Computed values

Cl<sub>2</sub>CsI<sub>3</sub> [Amm2] by r2SCAN+rVV10 => conventional cell volume 468.2 Å³, number of atoms in the cell 12
CsCl-type GaIr by PET-OMAD-S (machine-learned potential) => conventional cell volume (2 atoms) 27.52 Å³, volume per atom 13.76 Å³
Ni<sub>2</sub>SnV [I4/mmm] by r²SCAN => cell volume V (16 atoms) 217.9 Å³, volume per atom 13.62 Å³
Sn<sub>4</sub>Ti<sub>7</sub> [R-3m] by r²SCAN => cell volume (hexagonal axes, 33 atoms) 633.9 Å³
HfN<sub>2</sub>S<sub>2</sub>Y<sub>2</sub> [I4/mmm] by GGA-PBEsol => unit cell volume (Z = 2) 235.6 Å³
beta-silver mercury iodide by GGA-PBE => unit-cell volume (14 atoms) 560.7 Å³
MgTiIrZn [F-43m] by GGA-PBEsol => cell volume V 238.3 Å³, number of formula units Z 4, volume per atom 14.90 Å³
Se<sub>2</sub>SnTe<sub>4</sub>Zn<sub>5</sub> [P3m1] by HSE => volume of the conventional unit cell (12 atoms) 348.0 Å³, volume per atom 29.00 Å³
Al<sub>2</sub>As<sub>2</sub>InP [Cm] by SevenNet-0+D3(BJ) (machine-learned potential) => cell volume 281.5 Å³, number of atoms in the cell 12
As<sub>3</sub>Ga<sub>5</sub>N<sub>2</sub> [I-4m2] by LDA => cell volume V (20 atoms) 341.7 Å³, volume per atom 17.09 Å³
SrCO<sub>3</sub> (strontium carbonate) [Imm2] by r²SCAN => unit cell volume (10 atoms) 137.2 Å³, volume per atom 13.72 Å³
Si<sub>2</sub>Tl<sub>5</sub> [P2<sub>1</sub>/c] by r²SCAN => unit cell volume (Z = 8) 1530 Å³, volume per atom 27.33 Å³
CrPd [Pnma] by r²SCAN => unit cell volume (16 atoms) 236.6 Å³
ordered Ge<sub>0.2</sub>Si<sub>0.8</sub> [I-4m2] by Tersoff (force field) => volume of the unit cell (20 atoms) 410.4 Å³
GeO<sub>8</sub>Si<sub>2</sub>Sn [R3m] by MACE-MPA-0 (machine-learned potential) => conventional cell volume (hexagonal axes) 753.7 Å³, number of formula units Z 3
Mo<sub>2</sub>Ta<sub>5</sub> [C2/m] by r²SCAN => unit cell volume 241.6 Å³, number of formula units Z 2